* LaGd3Cd12 (space group P-6m2): PET-OMat-S (machine-learned potential) unit-cell volume (Z = 1) 401.8 Å³, volume per atom 25.11 Å³
* SnGe (space group F-43m): r2SCAN meta-GGA unit cell volume (8 atoms) 230.2 Å³, volume per atom 28.77 Å³